DFT results

* Al2Zr2Sc4ON in I4/mmm: HSE06 hybrid DFT unit cell volume 339.0 Å³, number of formula units Z 2, volume per atom 16.95 Å³
* CrB-type YSi in Cmcm: mBEEF unit cell volume 172.9 Å³, number of atoms in the cell 8
* ZnCd2SeTe2 in Imm2: r2SCAN meta-GGA cell volume (Z = 2) 369.0 Å³
* Sn3Mg4 in Immm: DFT (PBEsol) unit cell volume 322.9 Å³, number of atoms in the cell 14
* lead difluoride in P4/nmm: r2SCAN meta-GGA unit cell volume 93.66 Å³, number of formula units Z 2, volume per atom 15.61 Å³
* TiNa2S3 in C2/m: r²SCAN+rVV10 unit cell volume 460.3 Å³, number of atoms in the cell 24
* MgCdS2 in R3m: N12 unit cell volume (hexagonal axes) 279.4 Å³, number of formula units Z 3
* La4NdRu4As2P2O6 in I4/mmm: DFT (PBEsol) unit cell volume 652.5 Å³, number of atoms in the cell 38
* C16H4Cl4P4 in P-1: rVV10 unit-cell volume (Z = 1) 405.4 Å³
* In2ZnAg4 in C2/m: DFT (PBEsol) unit cell volume 261.2 Å³, number of formula units Z 2, volume per atom 18.65 Å³
* HgSb4Se7 in C2/m: r²SCAN+rVV10 unit cell volume 657.8 Å³, number of atoms in the cell 24
* Hg2CuBS4 in I-4: r²SCANh volume of the unit cell (16 atoms) 306.2 Å³
* NbSe2Cl2 in P-1: r²SCAN+rVV10 unit-cell volume (Z = 2) 237.8 Å³, volume per atom 23.78 Å³
* zinc tin trioxide in I4/mcm: GAM cell volume V (20 atoms) 248.6 Å³
* hafnium indium carbide MAX phase: SevenNet-0 (machine-learned potential) cell volume V 143.1 Å³, number of formula units Z 2, volume per atom 17.89 Å³
* CuYTe2 in I-42d: HISS unit cell volume 538.5 Å³, number of atoms in the cell 16, volume per atom 33.65 Å³
* ScPd2Ga in P4/mmm: optB88-vdW volume of the unit cell (Z = 1) 65.93 Å³, volume per atom 16.48 Å³
* FeMnMg2O6 in P4/mmm: DFT (PBEsol) unit-cell volume 98.54 Å³, number of formula units Z 1
* Ti2WSi6 in C222: WC unit cell volume 246.2 Å³, number of formula units Z 2
* AlPdLu in P6_3/mmc: r2SCAN meta-GGA volume of the conventional unit cell (6 atoms) 113.4 Å³, volume per atom 18.90 Å³
* ReCoSe4 in Cmmm: DFT (PBEsol) unit cell volume 229.5 Å³, number of formula units Z 2
* scandium monophosphide in P6_3/mmc: r2SCAN meta-GGA conventional cell volume (4 atoms) 77.94 Å³
* Al2Pt in I4/mcm: HSE06 hybrid DFT unit cell volume 193.2 Å³, number of formula units Z 4
* Si3GeSn2 in Imm2: MACE-MPA-0 (machine-learned potential) unit-cell volume 303.7 Å³, number of atoms in the cell 12
* indium trichloride in C2/m: rVV10 unit cell volume 429.4 Å³, number of atoms in the cell 16
* PtRhWV in Pmmm: r2SCAN meta-GGA cell volume V (Z = 1) 57.16 Å³
* CuAu-ordered In0.5Ga0.5Sb in P-4m2: r2SCAN meta-GGA unit cell volume (4 atoms) 128.1 Å³, volume per atom 32.02 Å³
* Ga2Mo3Ta3C4 in P3m1: PET-OMat-S (machine-learned potential) volume of the conventional unit cell 155.0 Å³, number of atoms in the cell 12
* ZnCd2Mg3S6 in P-4m2: DFT (PBEsol) volume of the conventional unit cell 271.4 Å³, number of formula units Z 1, volume per atom 22.62 Å³
* PtBa2K2 in R-3m: r2SCAN meta-GGA cell volume V (hexagonal axes) 855.5 Å³, number of formula units Z 3
* ordered Hf0.75Ti0.25O2 in Pm-3m: r2SCAN meta-GGA cell volume V 123.7 Å³, number of atoms in the cell 12
* barium triselenide in Cmcm: DFT-LDA cell volume 491.2 Å³, number of formula units Z 4